Formula & Symmetry & Case & Theory & Remark & Result \\
\hline
CuBa$_{2}$O$_{2}$Br & R$\bar{3}$m & (10$\bar{1}$1) surface plane & r2SCAN meta-GGA & - & surface energy σ 0.55 J m⁻² \\
CrInSbO$_{6}$ & P4$_{2}$nm & - & r²SCAN+U and HSE06 & signs depend on the cell's orientation & d15 coefficient 10.7 pC/N; d31 coefficient 0.5 pC/N; d33 coefficient -0.8 pC/N \\
Sn$_{2}$Na$_{4}$Si$_{3}$O$_{12}$ & R$\bar{3}$c & - & HSE06 hybrid DFT & - & theoretical E$_{g}$ 5.22 eV \\
Sn$_{3}$Zr$_{5}$Si & P6$_{3}$/mcm & - & r2SCAN meta-GGA & - & Zr-projected mean phonon frequency 158 cm-1; Sn-projected mean phonon frequency 133 cm-1; Si-projected mean phonon frequency 310 cm-1 \\
TiMgSc$_{2}$C & P4/mmm & - & r2SCAN meta-GGA & - & mean Bader basin volume V$_{Bader}$ of Sc 13.5 Å3; mean Bader basin volume V$_{Bader}$ of Mg 19.8 Å3; mean Bader basin volume V$_{Bader}$ of Ti 25.1 Å3; mean Bader basin volume V$_{Bader}$ of C 18.6 Å3 \\
Al3BN4 & Cm & - & r²SCAN+rVV10 & - & E$_{f}$ -1.36 eV atom⁻¹ \\
RaPb3O4 & P-62c & - & r²SCAN + SOC & - & SOC-induced valence-band spin splitting 1 meV; spin splitting Δ$_{CB}$ 0.00 meV \\
CoYBa$_{2}$O$_{5}$ & P2$_{1}$/c & - & r²SCAN+U & - & mean Bader basin volume V$_{Bader}$ of Ba 24.5 Å3; mean Bader basin volume V$_{Bader}$ of Y 12.2 Å3; mean Bader basin volume V$_{Bader}$ of Co 10.5 Å3; mean Bader basin volume V$_{Bader}$ of O 15.5 Å3 \\